Simulation summary

ordered Sr<sub>0.25</sub>Ca<sub>0.75</sub>O [No. 12] by r2SCAN+U → density 3.86 g/cm³, energy above competing phases 24 meV/atom
InCu<sub>4</sub>La [No. 216], (001) plane strained biaxially by +2%, remaining dimensions unchanged by DFT-HSE06 → computed smallest direct gap 0.545 eV, energy relative to the unstrained cell 7.720 meV/atom, mean in-plane stress, positive in tension 3.446 GPa